DFT results

crystal	symmetry	case	method	remark	result
ordered Hg0.25Mg0.75Te	Amm2	ε = +2% along [001], all other strain components zero	GGA-PBEsol	-	lowest zone-center optical phonon frequency (negative if imaginary) 24.45 cm-1
ordered MgTe0.5S0.5	I-42d	p-type conduction	HSE06+SOC	-	thermopower at 600 K for a doping level of 1e+18 cm⁻³ 761 μV K⁻¹; thermopower at 600 K for a doping level of 1e+19 cm⁻³ 562 μV K⁻¹; thermopower at 600 K for a doping level of 1e+20 cm⁻³ 366 μV K⁻¹; thermopower at 600 K for a doping level of 1e+21 cm⁻³ 182 μV K⁻¹
SrLa2Br8	C2/m	-	r2SCAN+SOC	-	r2SCAN band gap with spin-orbit coupling 3.36 eV
Ruddlesden–Popper Sr3Ti2O7 (001) surface	I4/mmm	outermost layer O, subsurface Sr	r²SCAN	-	direction-averaged surface stress (tensile positive) 1.2 N/m
BaAgScS3	Pnma	-	r2SCAN shifted to the HSE06 gap	-	refractive index n along [100] at λ = 589 nm 2.62; index of refraction for b-polarized light (589 nm) 2.76; refractive index for 589 nm light polarised parallel to the c-axis 2.76
La5Bi4S	Immm	-	r2SCAN+rVV10	-	ρλ product along the least favorable axis 61.6 ×10⁻¹⁶ Ω m²
Sc5AuIn4	P4/mmm	-	r²SCAN	-	ρλ product along the least favorable axis 18.4 ×10⁻¹⁶ Ω m²
Sr2CoTaO6	Fm-3m	antisite Ta on the Sr sublattice, growth conditions most conducive to defect formation	r2SCAN with HSE06 band edges	further charges may be stable	E_form at the VBM (q = +3) -1.46 eV; E_form at the VBM (q = +2) 0.68 eV; E_form at the VBM (q = +1) 3.44 eV
CdMg3ZnSTe4	Cm	-	r²SCAN	-	formation energy from the elements -0.93 eV/atom
LiV2O6H	C2/c	-	r2SCAN+SOC	-	r2SCAN band gap with spin-orbit coupling 3.30 eV
Rh2WGa	P4/mmm	-	r²SCAN	-	DOS at the Fermi level 0.34 per eV per atom
Ti3NbCu2	P4/mmm	-	WC	-	volume per atom 14.9 Å³/atom